Computed values

formula, space group, case, theory, remark, result
Cu₁₀Ge₃, C2/m, -, r2SCAN meta-GGA, -, formation energy 0.03 eV per atom
Mg2Mo3O8, P63mc, "Cr on Mg's site, site 2b at 1/3 2/3 0, in the growth that favours it most", r²SCAN with HSE06 band edges, further charges may be stable, formation energy with Fermi level in mid gap 1.40 eV